Computed values

| Formula | Space group | Case | Theory | Remark | Result |
|---|---|---|---|---|---|
| lonsdaleite Si | - | +1.5% shear strain between [11-20] and [0001] | DFT (PBEsol) | - | E$_{strained}$ − E$_{unstrained}$ 0.667 meV/atom; shearing stress 0.712 GPa |
| CoAuCu intermetallic | P3m1, #156 | +2% biaxial strain in the (11-20) plane | EAM (force field) | - | lowest zone-center optical phonon frequency (negative if imaginary) 63.46 cm-1 |
| Ba$_{2}$In(OH)$_{7}$ | C2/c, #15 | - | r2SCAN meta-GGA | - | electron DOS effective mass 0.44 m_0; effective conduction band density of states (300 K) 7.3e+18 cm^-3; energy separation to the next conduction band 1.56 eV; effective mass (holes) 9.5 m_0; valence-band density-of-states effective mass 11 m_0; N$_{v}$ at 300 K 9.4e+20 cm^-3 |
| Rb$_{3}$Ba$_{2}$WReSiO$_{12}$ | P$\bar{1}$, #2 | - | r2SCAN0 | without LO-TO splitting | maximum zone-center phonon frequency (no LO-TO splitting) 1057 cm-1 |